Ba3WInP4 (P212121) / DFT (r2SCAN) / cell volume V 1107 Å³ / number of formula units Z 4
BeSO4 (F-43m) / DFT (PBE) / cell volume V 363.1 Å³ / number of atoms in the cell 24
Mg3CuO4 (R-3m) / DFT (PBEsol) / conventional cell volume (hexagonal axes) 224.9 Å³ / number of atoms in the cell 24
HgCdAsCl (P3m1) / DFT (LDA) / unit cell volume (4 atoms) 112.2 Å³ / volume per atom 28.06 Å³